First-principles data

Cu3Ag3P2S8 (P1), Mn-on-Cu substitution (MnCu), 1a (0.49, 0.86, 0.75)
functional: r2SCAN with HSE06 band edges
transition level above valence band (+1/0): 1.62 eV
transition level below conduction band (+1/0): 0.71 eV
transition level above valence band (0/-2): 2.17 eV
transition level below conduction band (0/-2): 0.16 eV

cubic Si3N4, interstitial Si (Si(i))
functional: r2SCAN with HSE06 band edges
transition level above valence band (+4/+2): 2.31 eV
transition level below conduction band (+4/+2): 2.44 eV
transition level above valence band (+2/0): 3.87 eV
transition level below conduction band (+2/0): 0.88 eV
transition level above valence band (0/-2): 4.54 eV
transition level below conduction band (0/-2): 0.21 eV

CuAlTe2 (I-42d), Te on Al's site
functional: r2SCAN+rVV10 with HSE06 band edges
transition level above valence band (-2/-3): 1.79 eV
transition level below conduction band (-2/-3): 0.47 eV

Ba2BiSbO6 (C2/m), Sb on Bi's site
functional: r2SCAN with HSE06 band edges
remark: further charges may be stable
transition level above valence band (+2/0): 1.56 eV
transition level below conduction band (+2/0): 1.25 eV